Mg-Li-Ni-In compound Mg2LiNi3In2 [P-4m2, #115]; DFT-PBE; unit cell volume: 123.0 Å³; number of atoms in the cell: 8
B2 LaMg [Pm-3m]; revTPSS; cell volume (Z = 1): 60.92 Å³
potassium sodium lithium telluride K2NaLiTe2 [P-4m2, #115]; PET-MAD-S 1.6 (machine-learned potential); volume of the conventional unit cell: 193.8 Å³; number of atoms in the cell: 6
Cr3Si-type Nb3Al; DFT (LDA); unit-cell volume: 133.7 Å³; number of atoms in the cell: 8
AgCdSn [I4mm]; DFT-HSE06; cell volume: 133.7 Å³; number of atoms in the cell: 6
zirconium rhodium germanide Zr6RhGe2 [P-62m, #189]; DFT-r2SCAN; unit-cell volume: 181.2 Å³; number of formula units Z: 1; volume per atom: 20.13 Å³
lithium ytterbium aluminum fluoride LiYbAlF6 [P-31c, #163]; DFT-r2SCAN; volume of the conventional unit cell (Z = 2): 214.7 Å³
CoNiGeSi [Pmm2, #25]; optB86b-vdW (remark: doubtful: it relaxed to a cell whose proportions differ from the given one's by over 8%); conventional cell volume (4 atoms): 48.41 Å³; volume per atom: 12.10 Å³